Ru₃AlSi₂ in P4/mmm, no. 123
functional: r2SCAN
density of states at the Fermi level: 0.23 per eV per atom

Sb₃Te in Cmcm, no. 63
functional: r2SCAN+rVV10
density of states at the Fermi level: 0.48 per eV per atom

Mg8Pd2Al in C2/m
functional: r2SCAN
density of states at the Fermi level: 0.33 per eV per atom

Au₈Ge₃Bi₃ in C2/m, no. 12
functional: r2SCAN
density of states at the Fermi level: 0.41 per eV per atom

SrCaAu in I4mm, no. 107
functional: r2SCAN
density of states at the Fermi level: 0.73 per eV per atom

Sc6P2N in P21/c
functional: r2SCAN
density of states at the Fermi level: 0.68 per eV per atom

Ni3Cu in R-3m
functional: r2SCAN
density of states at the Fermi level: 1.02 per eV per atom

Sr3Pd3Ga8 in Immm
functional: r2SCAN
density of states at the Fermi level: 0.26 per eV per atom

ScMnNiP₂ in I-4m2, no. 119
functional: r2SCAN
density of states at the Fermi level: 0.32 per eV per atom

Sr₂FeHfO₆ in C2/m, no. 12
functional: r2SCAN+U
density of states at the Fermi level: 0.036 per eV per atom

NbNi2Ru in P4/mmm
functional: r2SCAN
density of states at the Fermi level: 0.65 per eV per atom

La₆RuRh in R-3, no. 148
functional: r2SCAN
density of states at the Fermi level: 0.94 per eV per atom

Y₂Pt₃InGa₄ in P-4m2, no. 115
functional: r2SCAN
density of states at the Fermi level: 0.45 per eV per atom

Y₃Al₂ in P4/mbm, no. 127
functional: r2SCAN
density of states at the Fermi level: 0.79 per eV per atom

HgAsP in Cm, no. 8
functional: r2SCAN+rVV10
density of states at the Fermi level: 0.16 per eV per atom

MgNiIn₅ in P4/mmm, no. 123
functional: r2SCAN
density of states at the Fermi level: 0.39 per eV per atom